crystal  symmetry  functional  remark  total spin moment [μB per formula unit]
Fe2Pd12ZnHg  I4/mmm  r2SCAN meta-GGA  another spin order may be lower  9.70
hexagonal YMnO3  P6_3cm  B3LYP  -  1.33